Task: estimate the PBEsol+DMFT result for trigonal Nb2C (space group No. 164).
Answer: coefficient of the T-linear term in the electronic heat capacity 2.904 mJ/(mol K²)
Measurements on NbC0.5 (alloy, orthorhombic) find a Sommerfeld coefficient of 0.839 mJ/(mol K²).